Task: estimate the PBEsol on HSE06 bands + SOC result for holes in rhombohedral BaTiO3 (R3m) (remark: At their thermal speed the carriers would travel less than 0.5 nm between collisions, so transport in bands, which the calculation assumes, doesn't hold).
Answer: conductivity effective mass along a at 300 K 2.1 m_e and conductivity effective mass along the c axis at 300 K 2.0 m_e